Simulation summary

[PBEsol] monoclinic LiHF [No. 12] (remark: doubtful): volume of the unit cell (Z = 4) = 102.4 Å³
[PBEsol] triclinic Cs₂Rb₂AgAu₃S₂Se₂ [No. 1] (remark: doubtful: it relaxed to a cell whose proportions differ from the given one's by over 8%): volume of the unit cell (12 atoms) = 434.4 Å³
[r2SCAN] tetragonal LiBe₂BS₄ [No. 82]: volume of the unit cell = 232.0 Å³, number of formula units Z = 2
[LDA] Sc3AlN [Pm-3m]: volume of the unit cell = 81.07 Å³, number of formula units Z = 1, volume per atom = 16.21 Å³
[LDA] Al3As2N [Cmc21]: volume of the unit cell (Z = 4) = 413.1 Å³, volume per atom = 17.21 Å³
[r2SCANh] ZrO2 [P42/nmc]: volume of the unit cell = 67.26 Å³, number of formula units Z = 2, volume per atom = 11.21 Å³
[LDA] monoclinic barium pentatitanate (BaTi₅O₁₁) [No. 14]: volume of the unit cell = 771.1 Å³, number of atoms in the cell = 68
[r2SCAN] tetragonal MgCdTe₂ [No. 122]: volume of the unit cell = 551.9 Å³, number of formula units Z = 4
[r2SCAN+rVV10] monoclinic LaAc₄Mg₂AlSi₂N₁₀ [No. 11]: volume of the unit cell = 581.2 Å³, number of atoms in the cell = 40
[r2SCAN+U+rVV10] orthorhombic KFeBr₃ [No. 62]: volume of the unit cell (Z = 4) = 544.6 Å³
[PBE] hexagonal Sn₃P₄ [No. 176]: volume of the unit cell = 423.5 Å³, number of formula units Z = 2
[r2SCAN] MgZn2O3 [Immm]: volume of the unit cell = 115.3 Å³, number of atoms in the cell = 12